According to r2SCAN+U shifted to the HSE06 gap, trirutile-type LiFe2F6 has a calculated absorption onset relative to the band gap of 0.02 eV, a photon energy hν at the 10 per micron onset of direct absorption of 0.90 eV and a direct absorption coefficient at 589 nm of 0.00 per μm.
At the r2SCAN meta-GGA level, Sn3As2P in I4/mmm shows a lightness in the CIE L*a*b* color space of 89, an a* of -2, a CIE 1976 b* coordinate of 1 and a CIELAB chroma C* of 2.
According to r2SCAN meta-GGA, Sc2ZrSe4 in C2/m has an interband contribution to ε2 at 0.5 eV of 16, an interband contribution to ε2 at 0.75 eV of 23, an interband contribution to ε2 at 1 eV of 18, an interband contribution to ε2 at 1.25 eV of 14, an interband contribution to ε2 at 1.5 eV of 8.1 and an interband contribution to ε2 at 2 eV of 3.9.
At the HSE06 hybrid DFT level, FrAmS2 in R-3m shows a calculated lowest direct bandgap of 1.95 eV.
According to r2SCAN with HSE06 band edges, the CaAl2–Si(001) interface (remark: this method failed its lab check) has an n-SBH of 0.22 eV and a p-SBH of 0.90 eV.
According to DFT (PBEsol), WZnAl2 in I-4m2 has an average DOS within approximately ±0.2 eV of the Fermi level of 0.142 states/eV per atom, a G_VRH of 109.9 GPa, a Hill-averaged Young's modulus of 267.9 GPa, a c11 of 273.7 GPa, a c12 of 136.3 GPa and a c13 of 75.51 GPa.
At the HSE06 hybrid DFT level, KCrCl2F in P4/mmm shows a largest sphere-integrated Cr moment magnitude of 3.09 μ_B.
At the r2SCAN meta-GGA level, Al on Hf's site next to Sn on Hf's site in monoclinic HfO2 in P21/c (remark: the host may rearrange around Al_Hf–Sn_Hf(+1)) shows a (+1/0) thermodynamic transition level above the valence band edge of 0.01 eV.